## tetragonal ordered InP0.5As0.25Sb0.25 in P-4m2
GGA-PBEsol results
volume of the unit cell: 226.2 Å³
number of atoms in the cell: 8
volume per atom: 28.27 Å³

## trigonal SnPbK2P2 in P3m1
GGA-PBEsol results
volume of the unit cell (6 atoms): 178.0 Å³
volume per atom: 29.67 Å³

## orthorhombic Lu2SeO5 in Aem2
rVV10 results
volume of the unit cell (64 atoms): 905.4 Å³
volume per atom: 14.15 Å³

## Sn2SeTe in R-3m
GGA-PBEsol results
volume of the unit cell (hexagonal axes, 24 atoms): 686.5 Å³

## orthorhombic U3SiB4 in Pmmm
r²SCAN results
volume of the unit cell: 103.3 Å³
number of formula units Z: 1
volume per atom: 12.91 Å³

## rock salt zinc oxide in Fm-3m
LDA+U results
volume of the unit cell: 67.07 Å³
number of formula units Z: 4

## Cu2CdSnO4 in C2/m
GGA-PBEsol results
volume of the unit cell (Z = 2): 222.8 Å³

## tetragonal AcBiTe in I4/mmm
GGA-PBE results
volume of the unit cell: 429.4 Å³
number of formula units Z: 4

## monoclinic ordered Sn0.25Si1.25Ge0.5C in Cm
SevenNet-l3i5 (machine-learned potential) results
volume of the unit cell (24 atoms): 349.7 Å³

## GeSi3 in C2/m
GFN1-xTB (tight binding) results
volume of the unit cell: 360.4 Å³
number of formula units Z: 4
volume per atom: 22.53 Å³

## rhombohedral ordered Sn0.25Si0.25Ge0.5 in R3m
revPBE+SOC results
volume of the unit cell (hexagonal axes): 317.6 Å³
number of atoms in the cell: 12
volume per atom: 26.47 Å³

## Sc5MgAg4 in P4/mmm
r²SCAN results
volume of the unit cell (10 atoms): 205.8 Å³